Ac2CoSnO6 (No. 12) was studied in r²SCAN+U, where its largest spin magnetic moment in an atom-centered sphere equals 2.61 μ_B.

Cu3(P2O7)2 (No. 2) was studied in r2SCAN, where its largest spin magnetic moment in an atom-centered sphere equals 1.02 μ_B.

Within r2SCAN, MnZr4S8 (R-3m) is found to have a largest spin magnetic moment in an atom-centered sphere of 4.27 μ_B.

Within r2SCAN, BaPdIrO6 (P312) is found to have a largest spin magnetic moment in an atom-centered sphere of 1.05 μ_B.

La2Cu2O5 (No. 2) was studied in r²SCAN+U, where its largest spin magnetic moment in an atom-centered sphere equals 0.63 μ_B.

Within r2SCAN, PuZnPO (R-3m) is found to have a largest spin magnetic moment in an atom-centered sphere of 4.32 μ_B.

Within r²SCAN+U, BaVF5 (No. 19) is found to have a largest spin magnetic moment in an atom-centered sphere of 1.50 μ_B, an average spin splitting in the highest 1 eV of occupied states of 0.002 eV, a mean spin-splitting energy over the first 1 eV of the unoccupied bands of 0.001 eV and an energy of the lowest competing magnetic order relative to the lowest altermagnetic order of 0.1 meV per magnetic atom.

Fe3VSe4 (No. 81) was studied in r2SCAN, where its largest spin magnetic moment in an atom-centered sphere equals 2.99 μ_B.